First-principles data

CsCeMnO3 in Cmcm by r2SCAN+U -> effective mass of electrons 0.44 m₀
AlN6Sc2Y3 in Cmmm by EV93 -> effective mass of electrons 0.24 m₀
PbZrO3 in P4mm by r²SCAN -> effective mass of electrons 0.35 m₀
F6HgLiRh in P-31c by r²SCAN -> effective mass of electrons 2.20 m₀
BaCsFTe in P4/nmm by GGA-PBEsol -> effective mass of electrons 0.94 m₀
CuC3H6S3I in P-1 by r2SCAN+rVV10 -> effective mass of electrons 5.90 m₀
LiAt·H2O in Pmma by r2SCAN+rVV10 -> effective mass of electrons 0.27 m₀
Hf2LiNa3Se6 in C2/m by r²SCAN -> effective mass of electrons 0.69 m₀
MgS6Zn5 in C222 by GGA-PBEsol -> effective mass of electrons 0.18 m₀
zircon GdO4V by r²SCAN -> effective mass of electrons 1.09 m₀
C6H2B2Cl2Se4 in P-1, under 2 GPa by HSE06+D3 -> effective mass of electrons 1.11 m₀
LuUF6 in Fm-3m by r2SCAN+U -> effective mass of electrons 0.63 m₀
BiBr6Cr in C2 by DFT-LDA -> effective mass of electrons 1.62 m₀
Au2CdSe2SiTe2 in Fmm2 by HSE -> effective mass of electrons 0.05 m₀
Fr3TeF8 in I-42m by r²SCAN -> effective mass of electrons 11.00 m₀
CoO6PtTe in P4_2nm by r2SCAN+U -> effective mass of electrons 0.60 m₀
Br8Cu2NaU in P-1 by r2SCAN+U -> effective mass of electrons 9.40 m₀
BeCd3Te4 in I-42m by r2SCAN+rVV10 -> effective mass of electrons 0.14 m₀
AsBa2CdP in Cmc2_1 by r2SCAN+rVV10 -> effective mass of electrons 0.23 m₀
AlCuHfS4 in Imma by r²SCAN -> effective mass of electrons 0.27 m₀
AlCoO8W2 in P-1 by r2SCAN+U -> effective mass of electrons 11.00 m₀
Ag2AlBSe4 in I-4 by r²SCAN -> effective mass of electrons 0.17 m₀
ordered CdS0.6Se0.4 in Cm by DFT-LDA -> effective mass of electrons 0.06 m₀
KGaBr6 in P1 by r2SCAN+rVV10 -> effective mass of electrons 2.90 m₀
Br4CsF2RbV in I-4m2 by r²SCAN (remark: doubtful) -> effective mass of electrons 9.19 m₀
ordered AlAs0.5P0.5 in I-42d by r²SCAN -> effective mass of electrons 0.34 m₀
C16H13Cl2P in P-1 by r2SCAN+rVV10 -> effective mass of electrons 3.50 m₀
As4Ca2In2Sr in P-1, P-1 atomic arrangement by r²SCAN -> effective mass of electrons 0.33 m₀
ZrTiSnS6 in R-3, R-3 order with 100% unlike pairs by DFT-LDA -> effective mass of electrons 0.71 m₀
Ba2HgMoO6 in Fm-3m by r2SCAN+rVV10 -> effective mass of electrons 2.72 m₀
CdMg3STe3 in R3m by r2SCAN+D3(BJ)-ATM -> effective mass of electrons 0.21 m₀
Cr3SeI4Cl3 in P3m1 by r2SCAN+U+rVV10 -> effective mass of electrons 1.30 m₀